When MgPbSe2 (space group R3m) is calculated with PBE, the volume of the unit cell (hexagonal axes) is 395.4 Å³, the number of formula units Z is 3 and the volume per atom is 32.95 Å³.

When ZrNBr (space group Pmmn) is calculated with r2SCAN+rVV10, the unit cell volume (Z = 2) is 128.9 Å³.

When triclinic C2H6P10S2 (space group P-1, triclinic) is calculated with PBEsol+D3(BJ), the unit cell volume (20 atoms) is 270.5 Å³.

When orthorhombic Ti2N2S (space group Cmc21, orthorhombic) is calculated with PET-MAD-S 1.6 (machine-learned potential), the volume of the unit cell (20 atoms) is 367.6 Å³.

When orthorhombic WSnSe4 (space group Pmn21, orthorhombic) is calculated with LDA, the cell volume V is 280.4 Å³ and the number of atoms in the cell is 12.

When FeScAlCrTe6 (space group Cm) is calculated with r2SCAN+rVV10, the cell volume (20 atoms) is 578.2 Å³.

We ran BLYP on rhombohedral CuAlHfTiO6 (space group R3, rhombohedral) and found that its conventional cell volume (hexagonal axes, 30 atoms) is 329.2 Å³.

We ran PBE on hexagonal Hf9WCr3As (space group P63/mmc, hexagonal) and found that its cell volume V (28 atoms) is 539.3 Å³.